crystal	symmetry	functional	result
Rh₂IrPt₄Cu₂	Immm	PBEsol	unit-cell volume 249.5 Å³; number of formula units Z 2; volume per atom 13.86 Å³
PdAgO2	Pmna	LDA	unit-cell volume 103.6 Å³; number of atoms in the cell 8
Ti₂ZnN	R-3m	r2SCAN	unit-cell volume (hexagonal axes) 155.0 Å³; number of atoms in the cell 12
beta-GaSe	P6₃/mmc	PBE+D3(BJ)	unit-cell volume 196.8 Å³; number of atoms in the cell 8
Ca₂ScIr₄Ge₃	P-4m2	r2SCAN	unit-cell volume (10 atoms) 185.0 Å³
CoCu	P63/mmc	PBEsol	unit-cell volume (4 atoms) 43.48 Å³
hexagonal VB₂	-	PBE	unit-cell volume (3 atoms) 23.55 Å³
OsB	P-6m2	PBEsol	unit-cell volume 20.42 Å³; number of formula units Z 1